First-principles data

[r2SCAN+rVV10] (001) I1 S1 Sc1 surface in Pmmn: surface semilocal electron affinity = 4.48 eV, surface semilocal ionisation energy = 6.38 eV
[r2SCAN+rVV10] Li4HgCdSn2S8 in P-4, (001) surface (remark: from the mean of two faces 0.9 eV apart; about 1.5 eV more on a face of like energy; a learned potential puts a cut that couldn't be used 0.09 J/m² lower): surface semilocal electron affinity = 3.17 eV, surface semilocal ionisation energy = 5.51 eV